First-principles data

We ran r²SCAN on lautarite Ca(IO3)2 (P21/c) and found that its me* is 2.90 mₑ. When CeH2CP2O6 (C2/m) (at 600 K) is calculated with r2SCAN+U, the median group velocity of heat-carrying phonons is 2.9 km s⁻¹ and the τ_median of heat-conducting phonons is 5.5 ps. When IrCuS3 (No. 12) is calculated with GGA-PBEsol, the V/N is 17 Å3/atom. We ran r²SCAN on InVO4-V and found that its mean Bader basin volume V_Bader of In is 11.4 Å3, its mean Bader basin volume V_Bader of V is 6.3 Å3 and its mean Bader basin volume V_Bader of O is 12.1 Å3.